First-principles data

1. Ga₇AsP₃Sb₃ in R3: PET-OMAD-S (machine-learned potential) unit cell volume (hexagonal axes) 993.8 Å³, number of atoms in the cell 42
2. Nb₂Mo₂CN₂ in Imm2: vdW-DF2 unit cell volume 173.5 Å³, number of formula units Z 2
3. Pd₃Ag₃Sn₂ intermetallic in Pmm2: DFT (PBE) conventional cell volume (Z = 1) 144.2 Å³, volume per atom 18.03 Å³
4. HfTiSi4 in C2/m: DFT-LDA conventional cell volume 352.5 Å³, number of formula units Z 4
5. CsSnClBr2 in P4/mmm: PET-OMat-S (machine-learned potential) unit cell volume (Z = 1) 196.6 Å³
6. CeAgPa2O8 in F222: r2SCAN meta-GGA unit cell volume (Z = 4) 631.7 Å³
7. TiCo₄Ga intermetallic in F4̄3m: r2SCAN meta-GGA (remark: doubtful) volume of the unit cell (24 atoms) 295.9 Å³
8. BrCl in Cmcm: PBEsol+D4 (remark: doubtful: it relaxed to a cell whose proportions differ from the given one's by over 8%) unit-cell volume 219.2 Å³, number of atoms in the cell 8
9. potassium lithium bismuth oxide (KLiBi₂O₆) in R3: SevenNet-0+D3(BJ) (machine-learned potential) unit-cell volume (hexagonal axes, 30 atoms) 415.5 Å³
10. B₆N₅P in R3: GFN1-xTB (tight binding) conventional cell volume (hexagonal axes) 247.6 Å³, number of atoms in the cell 36
11. La₅Cu₂Au₅ intermetallic in C2/m: r2SCAN meta-GGA unit cell volume 602.9 Å³, number of atoms in the cell 24
12. GeSi₂ in Fddd: DFT (PBEsol) unit cell volume (24 atoms) 383.2 Å³
13. InSbSe₃ in Pnma: HSE06+D3 conventional cell volume 510.8 Å³, number of formula units Z 4
14. terbium bismuth oxide (Tb₂BiO₂) in I4/mmm: r2SCAN meta-GGA volume of the unit cell (Z = 2) 203.7 Å³
15. LaRhSn₅ intermetallic in P4/mmm: r2SCAN meta-GGA conventional cell volume (7 atoms) 173.5 Å³
16. sodium lithium telluride (NaLi₃Te₂) in P4̄m2: DFT (PBEsol) volume of the conventional unit cell (6 atoms) 149.2 Å³, volume per atom 24.86 Å³
17. MnCoPt4Al2 in R-3m: DFT (PBEsol) unit cell volume (hexagonal axes) 334.9 Å³, number of formula units Z 3
18. sodium tantalum niobium carbide (NaTa₇Nb₂C₉) in P4/mmm: r2SCAN meta-GGA unit cell volume (19 atoms) 229.1 Å³, volume per atom 12.06 Å³
19. Na₃NbS₂Se₂ in Cmm2: r2SCAN meta-GGA volume of the unit cell 685.4 Å³, number of atoms in the cell 16
20. lithium iron hydride (LiFeH₂) in R3̄m: r2SCAN meta-GGA unit cell volume (hexagonal axes, Z = 3) 91.32 Å³
21. PbCd2STe2 in P3m1: HSE06 hybrid DFT volume of the conventional unit cell 208.3 Å³, number of atoms in the cell 6
22. Ge9Si in I-4m2: PET-MAD-S 1.6 (machine-learned potential) unit cell volume (20 atoms) 452.7 Å³
23. indium gallium sulfide (In₃GaS₄) in Cm: rev-vdW-DF2 unit cell volume 407.2 Å³, number of atoms in the cell 16
24. Hf6RePb2 in P-62m: r²SCAN+rVV10 volume of the conventional unit cell (9 atoms) 195.0 Å³